Q: What does r2SCAN meta-GGA give for SrAg2GeSi (#107)?
A: The E_above_hull is 10 meV per atom, the cohesive energy E_c is 3.55 eV atom⁻¹, the Fermi-level density of states is 0.28 per eV per atom, the bare electronic specific heat coefficient γ is 3.30 mJ/(mol K²) and the crystallographic density D_x is 6.44 g/cm³.

Task: estimate the r2SCAN meta-GGA result for BaMgSn3 (#119).
Answer: E_above_hull 62 meV per atom, cohesive energy E_c 3.14 eV atom⁻¹, Fermi-level density of states 0.25 per eV per atom, bare electronic specific heat coefficient γ 3.00 mJ/(mol K²), crystallographic density D_x 5.47 g/cm³ and DFT+SOC formation energy -0.437 eV atom⁻¹

Task: estimate the PBEsol+DMFT result for CdMoN2 (#194).
Answer: Sommerfeld constant 0.444 mJ/(mol K²)

Q: What does r2SCAN meta-GGA give for HfTi2Ni4Sb4 (#121)?
A: The C_V at 50 K is 60 J/(mol K), the C_V at 100 K is 160 J/(mol K), the C_V at 200 K is 234 J/(mol K), the C_V at 298 K is 255 J/(mol K), the C_V at 600 K is 270 J/(mol K) and the C_V at 1000 K is 273 J/(mol K).

Task: estimate the r2SCAN+U result for ZnNi4O8 (R-3m).
Answer: lattice vibrational entropy at 50 K 9 J/(mol K), lattice vibrational entropy at 100 K 36 J/(mol K), lattice vibrational entropy at 200 K 112 J/(mol K), lattice vibrational entropy at 298 K 190 J/(mol K), lattice vibrational entropy at 600 K 376 J/(mol K) and lattice vibrational entropy at 1000 K 532 J/(mol K)

Q: What does r2SCAN+rVV10 give for amorphous Ge25Sb17As14Se44 (remark: a learned potential made the glass)?
A: The S_vib(300 K) is 4.93 k_B per atom and the zero-point vibrational energy (ZPVE) is 25.8 meV per atom.

Q: What does r2SCAN meta-GGA give for ordered Sc3Ga0.5Al0.5 (#200)?
A: The E_above_hull is 98 meV per atom, the cohesive energy E_c is 4.08 eV atom⁻¹, the Fermi-level density of states is 0.88 per eV per atom, the bare electronic specific heat coefficient γ is 8.32 mJ/(mol K²) and the crystallographic density D_x is 3.55 g/cm³.

Task: estimate the r2SCAN meta-GGA result for Ag2PbRhF8 (#10).
Answer: E_above_hull 34 meV per atom, cohesive energy E_c 3.53 eV atom⁻¹, Fermi-level density of states 0.44 per eV per atom, bare electronic specific heat coefficient γ 12.4 mJ/(mol K²), crystallographic density D_x 6.51 g/cm³ and DFT+SOC formation energy -1.743 eV atom⁻¹

Q: What does r2SCAN meta-GGA give for Cr3Si-type Mo3Pt?
A: The coefficient of linear expansion at 300 K averaged over the three principal axes is 7.151 10⁻⁶/K, the macroscopic Grüneisen parameter at 300 K is 2.355, the C_p(300 K) is 98.76 J/(mol K) and the entropy at 298.15 K is 139.92 J/(mol K).

Q: What does r2SCAN meta-GGA give for Rh5AgZn6 (Immm)?
A: The E_above_hull is 0.0 meV per atom, the cohesive energy E_c is 3.66 eV atom⁻¹, the Fermi-level density of states is 0.38 per eV per atom, the bare electronic specific heat coefficient γ is 10.8 mJ/(mol K²) and the crystallographic density D_x is 10.35 g/cm³.

Q: What does r2SCAN meta-GGA give for La8RuIr5 (#82)?
A: The E_above_hull is 24 meV per atom, the cohesive energy E_c is 5.90 eV atom⁻¹, the Fermi-level density of states is 0.60 per eV per atom, the bare electronic specific heat coefficient γ is 19.9 mJ/(mol K²), the crystallographic density D_x is 9.99 g/cm³ and the DFT+SOC formation energy is -0.619 eV atom⁻¹.

Q: What does r2SCAN meta-GGA give for FeCo (#65)?
A: The E_above_hull is 68 meV per atom, the cohesive energy E_c is 4.85 eV atom⁻¹, the Fermi-level density of states is 0.48 per eV per atom, the bare electronic specific heat coefficient γ is 2.28 mJ/(mol K²) and the crystallographic density D_x is 8.38 g/cm³.
In the lab, FeCo (wairauite, Pm-3m) shows a density of 8.2 g/cm³.

Task: estimate the r2SCAN meta-GGA result for Mg2In3Sn (#69).
Answer: cohesive energy E_c 2.40 eV atom⁻¹, Fermi-level density of states 0.34 per eV per atom, bare electronic specific heat coefficient γ 4.86 mJ/(mol K²), crystallographic density D_x 5.82 g/cm³ and DFT+SOC formation energy -0.087 eV atom⁻¹

Task: estimate the r2SCAN meta-GGA result for Ca5Pd6P6 (Pmma).
Answer: E_above_hull 1 meV per atom, cohesive energy E_c 4.34 eV atom⁻¹, Fermi-level density of states 0.34 per eV per atom, bare electronic specific heat coefficient γ 13.6 mJ/(mol K²) and crystallographic density D_x 5.32 g/cm³

Q: What does PBEsol+DMFT give for Cd6Rh2Pt (#164)?
A: The Sommerfeld constant is 8.739 mJ/(mol K²).

Q: What does r2SCAN+rVV10 give for Y3In3ZrTe8 (#166)?
A: The C_V at 50 K is 207 J/(mol K), the C_V at 100 K is 312 J/(mol K), the C_V at 200 K is 357 J/(mol K), the C_V at 298 K is 366 J/(mol K), the C_V at 600 K is 372 J/(mol K) and the C_V at 1000 K is 374 J/(mol K).

Q: What does r2SCAN+rVV10 give for non-crystalline 29.5Ga2O3·48.5SnO2·22In2O3 (remark: a learned potential made the glass)?
A: The S_vib(300 K) is 2.42 k_B per atom and the zero-point vibrational energy (ZPVE) is 67.6 meV per atom.

Task: estimate the r2SCAN meta-GGA result for MgCu2As2 (#139).
Answer: E_above_hull 198 meV per atom, cohesive energy E_c 3.13 eV atom⁻¹, Fermi-level density of states 0.35 per eV per atom, bare electronic specific heat coefficient γ 4.15 mJ/(mol K²) and crystallographic density D_x 5.94 g/cm³

Q: What does r2SCAN+rVV10 give for non-crystalline Si32Te63Se5 (remark: a learned potential made the glass)?
A: The S_vib(300 K) is 4.94 k_B per atom and the zero-point vibrational energy (ZPVE) is 31.1 meV per atom.

Task: estimate the r2SCAN meta-GGA result for Y2CrFe (#160).
Answer: E_above_hull 227 meV per atom, cohesive energy E_c 3.88 eV atom⁻¹, Fermi-level density of states 0.87 per eV per atom, bare electronic specific heat coefficient γ 8.20 mJ/(mol K²) and crystallographic density D_x 4.88 g/cm³

Q: What does r2SCAN+rVV10 give for non-crystalline Sb31Te69 (remark: a learned potential made the glass)?
A: The S_vib(300 K) is 6.16 k_B per atom and the zero-point vibrational energy (ZPVE) is 16.3 meV per atom.

Q: What does PET-OMAD-S (machine-learned potential) give for Na3As-type sodium antimonide (Na3Sb)?
A: The lowest zone-center optical phonon frequency (negative if imaginary) is 45.68 cm^-1, the coefficient of linear expansion at 300 K averaged over the three principal axes is 27.54 10⁻⁶/K, the linear thermal expansivity normal to the c-axis at 300 K is 35.38 10⁻⁶/K, the linear thermal expansion coefficient parallel to the c axis at 300 K is 11.87 10⁻⁶/K, the macroscopic Grüneisen parameter at 300 K is 1.160 and the C_p(300 K) is 99.48 J/(mol K).

Task: estimate the r2SCAN meta-GGA result for HfCuZn (#187).
Answer: E_above_hull 64 meV per atom, cohesive energy E_c 4.10 eV atom⁻¹, Fermi-level density of states 0.73 per eV per atom, bare electronic specific heat coefficient γ 5.13 mJ/(mol K²), crystallographic density D_x 10.84 g/cm³ and DFT+SOC formation energy -0.191 eV atom⁻¹

Q: What does PBEsol+DMFT give for RhAl7 (P4/mmm)?
A: The Sommerfeld constant is 6.352 mJ/(mol K²).